We ran r2SCAN meta-GGA on the sodium zinc fluoride Na₂ZnF₄ [P2/c] and found that its enthalpy of formation is -2.8 eV atom⁻¹.

When the gallium yttrium nitride GaYN₂ [P4̄m2] is calculated with PET-OMAD-S (machine-learned potential), the elastic constant C44 is 13.72 GPa, the VRH Poisson's ratio is 0.397, the longitudinal acoustic velocity (polycrystalline average) is 5.726 km s⁻¹, the polycrystalline transverse sound velocity is 2.367 km s⁻¹ and the ΘD (elastic) is 327.6 K.

We ran r²SCAN+rVV10 on Ag3SBr [Pm-3m] and found that its volume per atom is 23 Å³ per atom.

We ran PBEsol0 on antiperovskite Ca3PbO [Pm-3m] (+2% uniaxial strain along [110]) and found that its calculated smallest direct gap is 0.387 eV.

We ran r2SCAN meta-GGA on Mg₂AlSbSe₅ [P3m1] and found that its volume per atom is 24 Å³ per atom.

When AlMoO3 [R-3] is calculated with r²SCAN+U, the enthalpy of formation is -2.6 eV atom⁻¹.

When LiAs₄O₆I [P6/mmm] is calculated with r²SCAN+rVV10, the mass density is 4.15 g/cm^3 and the cohesive energy Ec is 3.96 eV atom⁻¹.

We ran time-dependent LDA on the platinum boride Pt₂B [P6₃/mmc] and found that its TDDFT principal electron energy-loss peak position is 31.6 eV.

We ran r2SCAN meta-GGA on intermetallic CsPd₂Bi₂ [I4/mmm] and found that its net magnetic moment μ is 0.0 Bohr magnetons per atom.

We ran rSCAN on rock salt KH (in the RbH lattice) and found that its me* is 0.54 m0.

When the scandium indium aluminum nitride ScInAlN₃ [P3m1] (+2% uniaxial strain parallel to [0001]) is calculated with GW (G0W0 from PBEsol), the calculated band gap is 2.8 eV.

We ran r2SCAN meta-GGA on intermetallic Zr₂Rh [I4/mcm] (under biaxial strain of -2.25% in the (001) plane) and found that its D(E) averaged from about 0.2 eV below to about 0.2 eV above EF is 1.130 states/eV per atom, its E_strained − E_unstrained is 15.48 meV atom⁻¹ and its average in-plane stress (σxx + σyy)/2 (tensile > 0) is -5.845 GPa.

We ran r2SCAN meta-GGA on the lanthanum platinum germanide La₂Pt₃Ge [P6₃/mmc] and found that its enthalpy of formation is -1.1 eV atom⁻¹.

When Na₃Cu₃OTe₂ [P31m] is calculated with r²SCAN, of the electrons alone, at long wavelengths, the refraction index is 2.749 and the optical anisotropy Δn is 0.918.

We ran DFT (PBE) on ScInGaN3 [P3m1] and found that its elastic constant C13 is 91.84 GPa, its elastic constant C33 is 379.5 GPa, its elastic constant C44 is 92.52 GPa, its VRH Poisson's ratio is 0.265, its longitudinal acoustic velocity (polycrystalline average) is 7.116 km s⁻¹ and its polycrystalline transverse sound velocity is 4.025 km s⁻¹.

We ran PBEsol on HSE06 bands+SOC on alpha-BeO (pressure: 5 GPa) and found that its orientation-averaged electron mobility at 300 K is 425.0 cm²/(V s), its basal-plane component of the electron mobility tensor at 300 K is 432.3 cm²/(V s) and its electron mobility along the c axis at 300 K is 410.5 cm²/(V s).